- ScTiPd4Al2 in P4/mmm: r2SCAN average QTAIM atomic volume of Sc 9.9 Å^3, average QTAIM atomic volume of Ti 9.6 Å^3, average QTAIM atomic volume of Pd 21.4 Å^3, average QTAIM atomic volume of Al 9.2 Å^3
- LaNiO6I in P312: LDA+U largest local magnetic moment (spin contribution) 1.758 μ_B
- amorphous In2O3, F on O's site, mean over sites, Fermi level at the valence band's top, against F2 molecules and O2 molecules: HSE06 (remark: this method failed its lab check; a learned potential made the glass) formation energy E^f[X^q] at q = +1 -3.40 eV
- KYMgTe3 in Cmcm: r²SCAN+rVV10 principal EFG component V_zz at the K site -0.27 ×10²¹ V/m², K quadrupolar asymmetry parameter η_Q 0.19, K quadrupolar coupling magnitude 0.392 MHz, frequency of the uppermost K NQR line 0.197 MHz, principal EFG component V_zz at the Y site 4.07 ×10²¹ V/m², Y quadrupolar asymmetry parameter η_Q 0.06
- Li6MgI8 in Fm-3m, (100)-oriented surface: r2SCAN surface formation energy 0.13 J m-2
- Co2VTe3 in P2_1/m: r²SCAN+rVV10 nearest-neighbour Co–V distance 2.40 Å, nearest-neighbour Co–Te distance 2.54 Å
- C8H24FeN2Se10Sn4 in I-4: r²SCAN+rVV10 B_0 15 GPa
- Mg2In2TeS4 in P-3m1: HSE06+D3 volume per atom 23.2 A^3/atom
- Tl2BaCeCl8 in Pmmm: r²SCAN with spin–orbit coupling energy separation of the spin-split valence bands 0.00 meV, VB spin-splitting coefficient α 0.00 eV Å, conduction-band spin splitting 0.00 meV, spin-splitting strength α in the conduction band 0.00 eV Å
- Cs2KSnF8 in P2/m: r2SCAN E above hull 74 meV/atom, cohesive energy E_c 3.74 eV/atom, ρ 3.76 g/cm³, DFT+SOC formation energy -2.698 eV/atom
- argutite (germania), defect pair of an As atom occupying a Ge lattice site and a Ge vacancy: HSE06 (remark: As_Ge–v_Ge can rearrange into a lower defect; v_Ge can rearrange into a lower defect) binding energy E_b (> 0 is attractive) for (As_Ge-V_Ge)′′ from As_Ge^• + V_Ge′′′ 1.62 eV
- La2ScInO6 in P21/c, at 300 K: r2SCAN a-axis lattice thermal conductivity 4.2 W/m·K, κ_L along b 3.7 W/m·K, κ_lat (c axis) 4.2 W/m·K
- ordered ZrTaSi0.25Ge0.75 in Amm2: LDA (remark: doubtful: it includes the strain energy of another functional's geometry) formation energy -0.72 eV/atom
- SrAl2GeO6 in C2/c, Ga atom occupying a Ge lattice site: r²SCAN with HSE06 band edges (remark: further charges may be stable) full width at half maximum of the emission band at 300 K for electron capture at charge 0 0.75 eV
- CuNi2AuN in P4/mmm: SG4 B_0 221 GPa
- K2Na4BiAs in Pmm2: r2SCAN ρ 2.865 g/cm³, mean nearest-neighbor separation 3.164 Å, lattice parameter along the a axis 5.244 Å, b 6.826 Å, c-axis length 7.352 Å, average distance from the Na site to its 6 nearest neighbors 3.137 Å